{"formula": "MnP5Sc3Ti", "sg": "R3m", "xc": "r2SCAN+rVV10", "remark": "the magnetic order is undecided", "net magnetisation [μB per formula unit]": 3.39}
{"formula": "CoNiSb4V2", "sg": "P312", "xc": "GAM", "remark": "another spin order may be lower", "net magnetisation [μB per formula unit]": 5.47}
{"formula": "Nb2O11Sr6", "sg": "P1", "xc": "DFT (r2SCAN)", "net magnetisation [μB per formula unit]": 0.00}
{"formula": "GeLa4P2", "sg": "Cmcm", "xc": "r2SCAN+rVV10", "remark": "the magnetic order is undecided", "net magnetisation [μB per formula unit]": 0.81}
{"formula": "Bi4NiRh", "sg": "P2_1/c", "xc": "r2SCAN+rVV10", "net magnetisation [μB per formula unit]": 0.00}
{"formula": "manganese aluminum boride MAB phase", "sg": "Cmmm", "xc": "DFT (r2SCAN)", "remark": "other calculations of this phase find no net moment", "net magnetisation [μB per formula unit]": 0.95}
{"formula": "osbornite (titanium nitride)", "xc": "revPBE", "net magnetisation [μB per formula unit]": 0.00}
{"formula": "MgV6O5F19", "sg": "P1", "xc": "r2SCAN+U", "net magnetisation [μB per formula unit]": 0.00}
{"formula": "Tc3W", "sg": "P6_3/mmc", "xc": "DFT (r2SCAN)", "net magnetisation [μB per formula unit]": 0.00}
{"formula": "SrIr2B2", "sg": "Fddd", "xc": "DFT (r2SCAN)", "net magnetisation [μB per formula unit]": 0.00}
{"formula": "Bi3La3O11", "sg": "Pn-3", "xc": "hybrid DFT (HSE06)", "net magnetisation [μB per formula unit]": 0.00}
{"formula": "CrN4P2", "sg": "P2/c", "xc": "r2SCAN+rVV10", "net magnetisation [μB per formula unit]": 1.3}
{"formula": "Pd2SbTb5", "sg": "I4/mcm", "xc": "DFT (r2SCAN)", "remark": "4f moments left out", "net magnetisation [μB per formula unit]": 0.00}
{"formula": "F7Fr3Mo", "sg": "P4/mbm", "xc": "r2SCAN+U", "net magnetisation [μB per formula unit]": 2.00}
{"formula": "CsI3Ni", "sg": "Pm-3m", "xc": "r2SCAN+U", "net magnetisation [μB per formula unit]": 0.00}
{"formula": "CoCuTi", "sg": "I4mm", "xc": "TM", "net magnetisation [μB per formula unit]": 0.61}
{"formula": "O4TiV", "sg": "P2_1/m", "xc": "PBE+U", "net magnetisation [μB per formula unit]": 1.00}
{"formula": "B2SO6", "sg": "I-42d", "xc": "DFT (r2SCAN)", "net magnetisation [μB per formula unit]": 0.00}
{"formula": "O8P2SrYb2", "sg": "R-3m", "xc": "r2SCAN+rVV10", "net magnetisation [μB per formula unit]": 0.00}
{"formula": "Co3Ni2PdPt2", "sg": "Pmmm", "xc": "optB88-vdW", "remark": "another spin order may be lower", "net magnetisation [μB per formula unit]": 7.90}
{"formula": "Hf5MnZn4", "sg": "P4/mmm", "xc": "DFT (r2SCAN)", "net magnetisation [μB per formula unit]": 0.00}
{"formula": "TiSb(PO4)3", "sg": "R-3", "xc": "r2SCAN+U+rVV10", "net magnetisation [μB per formula unit]": 0.00}
{"formula": "Al2FeOTi4", "sg": "P-3m1", "xc": "DFT (r2SCAN)", "net magnetisation [μB per formula unit]": 1.19}
{"formula": "KSe3", "sg": "C2/m", "xc": "DFT (r2SCAN)", "net magnetisation [μB per formula unit]": 0.00}